Within DFT (PBEsol), SrAg₂Al in #160 is found to have a phonon-limited resistivity at 300 K of 17.2 μΩ cm.
Within DFT (r2SCAN), MgRh₄Zn₂Si in #123 is found to have a phonon-limited resistivity at 300 K of 4.6 μΩ cm.
HfMoC in #157 was studied in DFT (r2SCAN) (remark: doubtful), where its phonon-limited resistivity at 300 K equals 103.5 μΩ cm.
Within PBEsol with spin–orbit coupling, D023 HfAl₃ in #139 is found to have a phonon-limited resistivity at 300 K of 12.0 μΩ cm. In the lab, it shows a resistivity of 16.8 μΩ cm (293 K).
La₃Al in #221 was studied in DFT (r2SCAN), where its phonon-limited resistivity at 300 K equals 160.0 μΩ cm.
Ti2PtNiCu2Al2 in P-4m2 was studied in DFT (PBEsol), where its phonon-limited resistivity at 300 K equals 64.7 μΩ cm.
TaZr₃C₂N₂ in #65 was studied in DFT (PBEsol), where its phonon-limited resistivity at 300 K equals 15.9 μΩ cm.
Ni₂Ge in #62 was studied in DFT (r2SCAN), where its phonon-limited resistivity at 300 K equals 22.0 μΩ cm.
Within DFT (PBEsol), Y6O in P-31m (on the lattice of Sc6O) is found to have a phonon-limited resistivity at 300 K of 85.3 μΩ cm.
Zr₅GeSb₃ in #193 was studied in PBEsol with spin–orbit coupling, where its phonon-limited resistivity at 300 K equals 62.0 μΩ cm.
ordered IrGa₀.₅Al₀.₅ in #123 was studied in DFT (r2SCAN), where its phonon-limited resistivity at 300 K equals 8.3 μΩ cm.
Within DFT (PBEsol), VMo₅ in #65 is found to have a phonon-limited resistivity at 300 K of 5.3 μΩ cm.
Ag₂Cu in #139 was studied in DFT (PBEsol), where its phonon-limited resistivity at 300 K equals 2.3 μΩ cm.
Within DFT (r2SCAN), La2MgNi2 in P4/mbm is found to have a phonon-limited resistivity at 300 K of 68.0 μΩ cm.
Zr₆CoAs₂ in #189 was studied in DFT (r2SCAN), where its phonon-limited resistivity at 300 K equals 62.0 μΩ cm.
eta-Ti₃NiAl₂N was studied in DFT (r2SCAN), where its phonon-limited resistivity at 300 K equals 70.0 μΩ cm.
eta-AuSn₄ in #68 was studied in PBEsol with spin–orbit coupling, where its phonon-limited resistivity at 300 K equals 30.0 μΩ cm.
Within DFT (r2SCAN), Y₂VIr₃ in #166 is found to have a phonon-limited resistivity at 300 K of 17.0 μΩ cm.
Within DFT (r2SCAN), BaPd₃Ag₂ in #191 is found to have a phonon-limited resistivity at 300 K of 15.0 μΩ cm.
NbCu in #123 was studied in DFT (PBEsol), where its phonon-limited resistivity at 300 K equals 12.9 μΩ cm.
Within DFT (r2SCAN), V2Ga in I4/mmm is found to have a phonon-limited resistivity at 300 K of 29.0 μΩ cm.
Within DFT (PBEsol), Ta₄GaC₂As in #187 (on the lattice of Ta4SnC2As) is found to have a phonon-limited resistivity at 300 K of 22.0 μΩ cm.
Within DFT (PBEsol), double perovskite Ba₂NiOsO₆ is found to have a phonon-limited resistivity at 300 K of 73.0 μΩ cm.
ZrCuGe in #129 was studied in DFT (r2SCAN), where its phonon-limited resistivity at 300 K equals 14.5 μΩ cm.
IrZnGa in #189 was studied in DFT (r2SCAN), where its phonon-limited resistivity at 300 K equals 24.0 μΩ cm.
Within DFT (r2SCAN), Ti₂RhN in #166 is found to have a phonon-limited resistivity at 300 K of 37.5 μΩ cm.
TiIn in P4/mmm was studied in DFT (PBEsol), where its phonon-limited resistivity at 300 K equals 16.1 μΩ cm.
Within DFT (PBEsol), ZrVAl₂ in #139 is found to have a phonon-limited resistivity at 300 K of 23.0 μΩ cm.
Y4ZnTe3 in Cmmm was studied in DFT (r2SCAN), where its phonon-limited resistivity at 300 K equals 42.0 μΩ cm.
Within DFT (PBEsol), TiRu₂RhAl₂ in #99 is found to have a phonon-limited resistivity at 300 K of 8.3 μΩ cm.
Ca₂Pt₃CuSi₄ in #115 was studied in PBEsol with spin–orbit coupling, where its phonon-limited resistivity at 300 K equals 31.0 μΩ cm.
Within DFT (r2SCAN), Sc₂HfPd in #123 (on the lattice of Sc2HfCu) is found to have a phonon-limited resistivity at 300 K of 46.5 μΩ cm.